- 1L-BiOBr/1L-PtSTe: r²SCAN+rVV10 E_bind 12.4 meV/Å², separation between the two sheets 3.66 Å, interlayer dipole step -0.0247 eV
- 1L-PbBi2Te4/1L-WSi2N4: r²SCAN+rVV10 E_bind 16.2 meV/Å², separation between the two sheets 3.53 Å, interlayer dipole step 0.147 eV